r2SCAN+D4 predicts that Ag2IF·H2O (No. 4) has a volume of the conventional unit cell (14 atoms) of 222.2 Å³.
HSE06 predicts that Zr3Hf5N8O4 (No. 44) has a volume of the conventional unit cell of 696.8 Å³, a number of atoms in the cell of 40 and a volume per atom of 17.42 Å³.
PBEsol gives V3Cr2 (I4/mmm) a volume of the conventional unit cell (10 atoms) of 121.2 Å³.
MACE-MPA-0 (machine-learned potential) predicts that Cu4MgO5 (No. 166) has a volume of the conventional unit cell (hexagonal axes) of 286.6 Å³ and a number of atoms in the cell of 30.
r2SCAN+U gives NiFeF6 (P-1) a volume of the conventional unit cell (Z = 2) of 196.5 Å³.
PBE predicts that In (No. 225) has a volume of the conventional unit cell of 110.2 Å³ and a number of atoms in the cell of 4.
SCAN predicts that CeIr2 (Fd-3m) has a volume of the conventional unit cell of 426.5 Å³ and a number of atoms in the cell of 24.
r2SCAN+U gives calciotantite (Ta4CaO11) a volume of the conventional unit cell (32 atoms) of 411.8 Å³.
r2SCAN+rVV10 gives PdSeO3 (No. 11) a volume of the conventional unit cell of 149.3 Å³ and a number of formula units Z of 2.
r2SCAN+rVV10 gives Zn3Fe3As4 (No. 25) a volume of the conventional unit cell (Z = 8) of 1349 Å³ and a volume per atom of 16.86 Å³.
PBE+U gives GaOs5Eu2Si8 (No. 139) a volume of the conventional unit cell of 498.9 Å³ and a number of atoms in the cell of 32.
PBEsol gives VMg14Na (No. 187) a volume of the conventional unit cell (16 atoms) of 356.4 Å³.
r2SCAN+D3(BJ) predicts that C2HgN2S2 (No. 12) has a volume of the conventional unit cell (Z = 2) of 271.8 Å³.
r2SCAN gives AgCuSrTe2 (No. 119) a volume of the conventional unit cell (Z = 2) of 262.6 Å³.
SevenNet-l3i5 (machine-learned potential) gives wurtzite AlSb a volume of the conventional unit cell of 121.1 Å³ and a number of formula units Z of 2.
HSE06 predicts that Li5Ni3O8 (Cm) has a volume of the conventional unit cell (Z = 4) of 503.7 Å³ and a volume per atom of 7.870 Å³.
r2SCAN predicts that Zn2Mn7S9 (P3m1) has a volume of the conventional unit cell of 376.7 Å³ and a number of formula units Z of 1.
PBEsol predicts that GeSiN2O (No. 8) has a volume of the conventional unit cell (Z = 4) of 256.4 Å³.
BEEF-vdW predicts that GaNaAs (No. 12) has a volume of the conventional unit cell of 292.1 Å³, a number of formula units Z of 4 and a volume per atom of 24.34 Å³.
r2SCAN+rVV10 gives SnSe (P63mc) a volume of the conventional unit cell (Z = 4) of 230.1 Å³ and a volume per atom of 28.76 Å³.
LDA gives PdKRbBr4 (No. 47) a volume of the conventional unit cell (Z = 1) of 220.9 Å³.
PBE gives Ti2SrPbO6 (No. 38) a volume of the conventional unit cell (20 atoms) of 273.1 Å³.
PET-OMat-S (machine-learned potential) predicts that GeSiCSn (No. 156) has a volume of the conventional unit cell (8 atoms) of 147.1 Å³ and a volume per atom of 18.38 Å³.
PBEsol gives FeTa6C3S6 (No. 12) a volume of the conventional unit cell of 450.8 Å³, a number of formula units Z of 2 and a volume per atom of 14.09 Å³.
r2SCAN predicts that MnK2S2 (No. 72) has a volume of the conventional unit cell (20 atoms) of 533.6 Å³.
PET-MAD-S 1.6 (machine-learned potential) predicts that Sn3Ge2 (Cm) has a volume of the conventional unit cell (20 atoms) of 482.6 Å³.
PET-OMat-S (machine-learned potential) predicts that AlScGaN3 (I4mm) has a volume of the conventional unit cell of 120.6 Å³, a number of atoms in the cell of 12 and a volume per atom of 10.05 Å³.
PET-OMat-S (machine-learned potential) predicts that Al4CuAg2Ir (No. 156) has a volume of the conventional unit cell (Z = 1) of 128.3 Å³.
PET-MAD-S 1.6 (machine-learned potential) gives InRu4Nb3 (No. 166) a volume of the conventional unit cell (hexagonal axes) of 387.4 Å³ and a number of atoms in the cell of 24.
r2SCANh gives SrLiP7 (No. 198) a volume of the conventional unit cell of 937.8 Å³ and a number of atoms in the cell of 36.
r2SCAN predicts that RuRhInSn (Pmmm) has a volume of the conventional unit cell (4 atoms) of 65.96 Å³ and a volume per atom of 16.49 Å³.
HSE06 predicts that CdSbSe2I (No. 12) has a volume of the conventional unit cell of 594.0 Å³ and a number of atoms in the cell of 20.